Calculated properties

r2SCAN gives orthorhombic Ag1 Pd5 Sc2 (space group Pbam) a unit cell volume of 255.2 Å³, a number of atoms in the cell of 16 and a volume per atom of 15.95 Å³.

LDA predicts that cubic Al (space group Fm-3m) has a unit cell volume (4 atoms) of 63.45 Å³.

r2SCAN predicts that cubic In1 Ir1 Rh1 Zn1 (space group P-43m) has a unit cell volume (Z = 4) of 239.8 Å³.

rVV10 predicts that trigonal Se6 Ta1 Ti1 Zr1 (space group P3m1) has a unit cell volume of 213.3 Å³, a number of atoms in the cell of 9 and a volume per atom of 23.70 Å³.

r²SCAN+rVV10 predicts that tetragonal Gd5 Ir1 Sb4 (space group I4/m) has a unit cell volume (Z = 2) of 577.2 Å³ and a volume per atom of 28.86 Å³.

r2SCAN gives triclinic Al1 Nb1 O3 (space group P-1) a unit cell volume of 430.0 Å³, a number of atoms in the cell of 40 and a volume per atom of 10.75 Å³.

HSE06 predicts that rutile TiO<sub>2</sub> has a unit cell volume of 61.80 Å³ and a number of atoms in the cell of 6.

HSE06 gives cubic Ga2 Zn1 (space group Fm-3m) a unit cell volume of 224.0 Å³ and a number of atoms in the cell of 12.

PET-OMAD-S (machine-learned potential) predicts that orthorhombic C1 Si4 Sn3 (space group Pmm2) has a unit cell volume of 171.8 Å³ and a number of formula units Z of 1.

r2SCAN predicts that orthorhombic Al1 Cu3 (space group Immm) has a unit cell volume of 96.40 Å³ and a number of formula units Z of 2.

r²SCAN+U gives monoclinic Cr1 Na1 O8 W2 (space group P2/c) a unit cell volume of 278.4 Å³ and a number of atoms in the cell of 24.

r²SCAN+rVV10 gives triclinic P12 S42 Sn6 (space group P1) a unit cell volume of 1384 Å³ and a number of atoms in the cell of 60.